Simulation summary

K2ZnGeO4 in Pca21 by r²SCAN shifted to the HSE06 gap => zero-frequency electronic refractive index 1.68, ε_inf 2.83, refractive index at a wavelength of 589 nm 1.70, optical anisotropy Δn in the long-wavelength limit 0.005, birefringence value (Δn) at λ = 589 nm 0.005, reciprocal dispersive power 43
Cs2NaIrH6 in P-3m1 by r²SCAN shifted to the HSE06 gap => zero-frequency electronic refractive index 1.74, ε_inf 3.03, refractive index at a wavelength of 589 nm 1.78, optical anisotropy Δn in the long-wavelength limit 0.014, birefringence value (Δn) at λ = 589 nm 0.015, reciprocal dispersive power 25